First-principles data

crystal	symmetry	functional	width of hyperbolic range [eV]	mean interband ε2 from 800 to 2500 nm
Au6Mg5Zr	Immm	DFT (r2SCAN)	0.00	58
Y2IrSi	Amm2	DFT (r2SCAN)	0.00	37
Cu2GaYZn	Imm2	DFT (r2SCAN)	0.00	32
Cu3In2La	Cmmm	DFT (r2SCAN)	0.00	31